Formula & Space group & Functional & Result \\
\hline
Al2GaInSe6 & R3, No. 146 & PET-OMat-S (machine-learned potential) & volume of the conventional unit cell (hexagonal axes, 30 atoms) 679.9 Å³; volume per atom 22.66 Å³ \\
CaPd5 & P6/mmm & r²SCAN & volume of the conventional unit cell (6 atoms) 107.4 Å³; volume per atom 17.89 Å³ \\
Ag3AsS4 & Pmn21, No. 31 & PBEsol & volume of the conventional unit cell (16 atoms) 347.7 Å³ \\
BaCu2Al & R-3m & r²SCAN & volume of the conventional unit cell (hexagonal axes) 275.5 Å³; number of formula units Z 3; volume per atom 22.96 Å³ \\
Cd2STe6Zn5 & R3m, No. 160 & PBEsol & volume of the conventional unit cell (hexagonal axes, 42 atoms) 1189 Å³ \\
B2 ZrRu & Pm-3m & PBE & volume of the conventional unit cell (Z = 1) 34.93 Å³; volume per atom 17.47 Å³ \\
CaPt2ScTa & I-4m2, No. 119 & PET-MAD-S 1.6 (machine-learned potential) & volume of the conventional unit cell (Z = 2) 215.6 Å³ \\
AlHfN3Nb & P3m1, No. 156 & PBEsol & volume of the conventional unit cell 61.36 Å³; number of atoms in the cell 6 \\